| Formula | Space group | Method | Result |
|---|---|---|---|
| Co2 Lu1 Si2 | I4/mmm, no. 139 | DFT (r2SCAN) | unit-cell volume 139.0 Å³; number of atoms in the cell 10 |
| Ca2Ta2O7 | C2/m | SG4 | unit-cell volume (22 atoms) 353.1 Å³; volume per atom 16.05 Å³ |
| As2 In6 P3 Sb1 | P31m, no. 157 | PET-MAD-S 1.6 (machine-learned potential) | unit-cell volume (Z = 1) 336.2 Å³ |
| O6 Pa2 V1 | P4_2/mnm, no. 136 | r²SCAN+rVV10 | unit-cell volume (18 atoms) 252.9 Å³ |